Calculations on LiGdW2B6 (space group Pm) with DFT (r2SCAN) yield a unit cell volume (Z = 1) of 110.4 Å³.
Calculations on RbCl3 (space group Pnma) with r2SCAN+rVV10 yield a unit cell volume of 463.8 Å³, a number of atoms in the cell of 16 and a volume per atom of 28.99 Å³.
With DFT (PBEsol), we obtain for Nb6Pt3CuNi2 (space group C2/m) a unit cell volume (24 atoms) of 359.7 Å³ and a volume per atom of 14.99 Å³.
Calculations on CsGaOS (space group Pmm2) with MACE-MPA-0 (machine-learned potential) yield a unit cell volume (4 atoms) of 97.29 Å³.
With DFT (r2SCAN), we obtain for Mn2FeIrSi (space group P21) a unit cell volume (Z = 4) of 271.2 Å³.
With DFT (r2SCAN), we obtain for Ca2Ge3O8 (space group C2/m) a unit cell volume of 302.6 Å³ and a number of formula units Z of 2.
Calculations on Mn6Ag3O13 (space group C2/m) with PBE+U yield a unit cell volume of 506.9 Å³ and a number of atoms in the cell of 44.
With r2SCAN0, we obtain for Al4NP2As (space group R3m) a unit cell volume (hexagonal axes, Z = 3) of 435.5 Å³.
With DFT (r2SCAN), we obtain for HfTi4S8 (space group R-3m) a unit cell volume (hexagonal axes) of 730.1 Å³, a number of formula units Z of 3 and a volume per atom of 18.72 Å³.
Calculations on InSe (space group I4/mcm) with rev-vdW-DF2 yield a unit cell volume of 451.6 Å³ and a number of formula units Z of 8.
Calculations on Mn3Ti2O8 (space group C2/m) with DFT (r2SCAN) yield a unit cell volume of 286.8 Å³ and a number of atoms in the cell of 26.
Calculations on SrMg2Hg6 (space group Immm) with DFT (r2SCAN) yield a unit cell volume of 448.7 Å³ and a number of formula units Z of 2.